DFT results

According to r2SCAN+U+rVV10, KV$_2$I$_6$ [C2/m] has an average volume per atom of 38 Å³ per atom. At the HSE06 hybrid DFT level, a neutral Ti-on-W antisite in TiNbWAl [F-43m] (32-atom cell, from the pure elements) (remark: doubtful: it includes the strain energy of another functional's geometry) shows a formation energy of 0.7 eV. According to HSE06 + SOC, WO3 [P4/nmm] has a thermoelectric power of the undoped crystal at 900 K with density-of-states scattering of -959 μV K⁻¹. According to r2SCAN+rVV10, BaCaAs2 [P-6m2] has a band gap pressure coefficient of 11.5 meV/GPa, a computed slope of E$_g$ versus the natural logarithm of volume of -0.51 eV, a computed slope of the minimum direct gap vs. ln(V/V$_0$) of -1.35 eV and a bulk modulus B of 44.1 GPa.